Simulation summary

monoclinic Ag1 Cd1 Sr2 in #11 | WC | volume of the unit cell 251.8 Å³ | number of atoms in the cell 8